Calculated properties

Calculations on ZrTi₃O₈ (P4̄m2) with GFN1-xTB (tight binding) yield a cell volume V of 131.5 Å³, a number of formula units Z of 1 and a volume per atom of 10.96 Å³.

With HSE06, we obtain for ordered Mg₀.₃₇₅Hg₀.₁₂₅Zn₀.₅S (P3m1) a unit-cell volume of 347.1 Å³ and a number of atoms in the cell of 16.

Calculations on TlZnCl₃ (Pnma) with r2SCAN+rVV10 yield a volume of the conventional unit cell (20 atoms) of 471.4 Å³.

Calculations on PtTe5 (P2/m) with PBEsol yield a conventional cell volume of 169.4 Å³ and a number of atoms in the cell of 6.

Calculations on ordered ScHf₀.₅Zr₀.₅N₂ (P4/mmm) with PBEsol yield a volume of the conventional unit cell (8 atoms) of 90.64 Å³ and a volume per atom of 11.33 Å³.

Calculations on Sb₂SnTe₄Se (P1) with HSE06+D3 yield a cell volume V (Z = 1) of 299.6 Å³.

Calculations on MgLaCdIn (F-43m) with HSE06 yield a unit cell volume (Z = 4) of 420.4 Å³.

With optB86b-vdW, we obtain for ZnAl4As4S (R3m) a conventional cell volume (hexagonal axes, Z = 3) of 678.9 Å³.

Calculations on Zr3Mo3GaSn (R3) with PBEsol yield a conventional cell volume (hexagonal axes, Z = 3) of 430.6 Å³.

Calculations on Cu₂CoMnS₄ (I4̄) with r²SCAN yield a unit-cell volume of 287.2 Å³ and a number of atoms in the cell of 16.

Calculations on COSe (R3m) with rVV10 yield a unit cell volume (hexagonal axes) of 200.4 Å³ and a number of atoms in the cell of 9.

With r²SCAN, we obtain for Pt₈Si₂P (C2/m) a unit cell volume of 328.9 Å³ and a number of formula units Z of 2.

Calculations on Rh5Pb (P2/m) with r2SCAN+rVV10 yield a volume of the unit cell of 89.59 Å³ and a number of formula units Z of 1.

Calculations on V₄GaSnC₂ (P6̄m2) with OFR2 yield a volume of the unit cell of 99.46 Å³, a number of atoms in the cell of 8 and a volume per atom of 12.43 Å³.

Calculations on SrLaKSSe₂ (Cmcm) with HSE06 yield a cell volume (24 atoms) of 1463 Å³.

With r²SCAN, we obtain for Sc₃N₂ (R3̄m) a unit cell volume (hexagonal axes) of 213.8 Å³, a number of formula units Z of 3 and a volume per atom of 14.26 Å³.

With r²SCAN, we obtain for Ga₂Al₃Sb₅ (I4̄m2) a cell volume of 584.6 Å³ and a number of formula units Z of 2.

Calculations on AgGaTe₂ (I4/mcm) with MACE-MPA-0 (machine-learned potential) yield a unit cell volume (Z = 4) of 431.8 Å³ and a volume per atom of 26.99 Å³.

Calculations on BaMgCu₂Al₂ (P3̄m1) with r²SCAN yield a unit cell volume (6 atoms) of 129.7 Å³ and a volume per atom of 21.61 Å³.

Calculations on La₃Rh₄Ga₄ (Immm) with r²SCAN yield a volume of the conventional unit cell (22 atoms) of 459.7 Å³.

Calculations on MgHf2Pt2 (Immm) with AM05 yield a unit cell volume (Z = 2) of 182.2 Å³ and a volume per atom of 18.22 Å³.

Calculations on ZrWN₂ (P6̄m2) with PBEsol yield a unit-cell volume of 50.28 Å³ and a number of formula units Z of 1.

Calculations on Cs₄SnTe₂Se₂ (Pnma) with r²SCAN yield a unit cell volume (36 atoms) of 1710 Å³.

With r²SCAN, we obtain for Hf8Zr8C12F9 (P-3m1) a cell volume V of 476.9 Å³ and a number of atoms in the cell of 37.

With r²SCAN, we obtain for Sc₂AsSe (R3̄m) a cell volume (hexagonal axes) of 246.1 Å³ and a number of formula units Z of 3.

Calculations on InAlN2 (P-3m1) with r²SCAN yield a unit cell volume of 100.4 Å³, a number of atoms in the cell of 8 and a volume per atom of 12.55 Å³.

With MACE-MPA-0 (machine-learned potential), we obtain for Sr2HfAsO6 (P21/c) a unit-cell volume of 267.2 Å³ and a number of formula units Z of 2.

Calculations on Zr₄FeNi (I422) with r²SCAN yield a unit-cell volume (12 atoms) of 224.5 Å³.

With LDA, we obtain for TiNbSnC (P3̄m1) a conventional cell volume (Z = 2) of 117.4 Å³.

With r2SCAN+U, we obtain for BiNiF₅ (C2/c) a unit cell volume of 426.2 Å³ and a number of formula units Z of 4.

With PET-OMat-S (machine-learned potential), we obtain for PdNiSi (P63/mmc) a cell volume V (Z = 2) of 76.09 Å³ and a volume per atom of 12.68 Å³.

With r²SCAN, we obtain for Hf₃HgC₂ (P6₃/mmc) a volume of the conventional unit cell (Z = 2) of 187.9 Å³.